Computed values

With AM05, we obtain for B2 CoAl (#221) a unit-cell volume of 22.41 Å³, a number of atoms in the cell of 2 and a volume per atom of 11.20 Å³.
With rVV10, we obtain for C6H6BIO2 (P-1) a unit-cell volume of 373.5 Å³, a number of atoms in the cell of 32 and a volume per atom of 11.67 Å³.
With LDA, we obtain for VH4 (#66) a unit-cell volume of 103.9 Å³ and a number of atoms in the cell of 20.
Calculations on Rh4NiAu (#123) with GGA-PBEsol yield a unit-cell volume (Z = 1) of 81.69 Å³.
With r²SCAN, we obtain for NaMg2InSeS3 (Cm) a unit-cell volume (Z = 2) of 406.8 Å³.
With GGA-PBEsol, we obtain for ZrSc3B2C4 (#38) a unit-cell volume (20 atoms) of 231.5 Å³.
Calculations on cubic InN with GGA-PBE yield a unit-cell volume of 127.9 Å³ and a number of formula units Z of 4.
With PET-MAD-S 1.6 (machine-learned potential), we obtain for Nb3Al2 (#127) a unit-cell volume (Z = 2) of 171.0 Å³.
With GGA-PBEsol, we obtain for zinc-blende AgBr a unit-cell volume (8 atoms) of 231.0 Å³.
Calculations on ζ′-Au5Sn with HISS yield a unit-cell volume (hexagonal axes, Z = 3) of 329.0 Å³.
With r²SCAN, we obtain for WAl4 (#87) a unit-cell volume (Z = 2) of 151.0 Å³.
Calculations on SrCaAg (C2/m) with GGA-PBEsol yield a unit-cell volume (Z = 4) of 402.8 Å³ and a volume per atom of 33.57 Å³.
Calculations on PtGeO2 (#166) with GGA-PBEsol yield a unit-cell volume (hexagonal axes, Z = 3) of 146.3 Å³.
Calculations on Ge15Si2 (#216) with HSE yield a unit-cell volume of 3513 Å³ and a number of atoms in the cell of 136.
Calculations on AuCdIn8 (#21) with GGA-PBE yield a unit-cell volume of 543.3 Å³ and a number of atoms in the cell of 20.
With r2SCAN+rVV10, we obtain for PbSe2 (#205) a unit-cell volume (Z = 4) of 370.0 Å³.
With r2SCAN+rVV10, we obtain for vacancy-ordered double perovskite Cs2HfBr6 (Fm-3m) a unit-cell volume of 1247 Å³ and a number of atoms in the cell of 36.
With GGA-PBE, we obtain for SiSn (#44) a unit-cell volume (8 atoms) of 237.3 Å³.
Calculations on MgMnVF6 (#102) with r2SCAN+U yield a unit-cell volume of 218.9 Å³, a number of atoms in the cell of 18 and a volume per atom of 12.16 Å³.
With r2SCAN+D3(BJ), we obtain for Al2SnSi3O11 (P1) a unit-cell volume (Z = 1) of 224.4 Å³.
With HSE, we obtain for Pb2Sn2SeTe3 (#65) a unit-cell volume of 518.7 Å³ and a number of formula units Z of 2.
With MACE-MPA-0+D3(BJ) (machine-learned potential), we obtain for SrBi2O4 (#12) a unit-cell volume of 513.1 Å³ and a number of formula units Z of 4.
With r²SCAN, we obtain for Nb6InSb (Pm-3) a unit-cell volume of 148.6 Å³, a number of formula units Z of 1 and a volume per atom of 18.57 Å³.
With r²SCAN, we obtain for Zr2CuSi2 (#12) a unit-cell volume of 326.8 Å³ and a number of atoms in the cell of 20.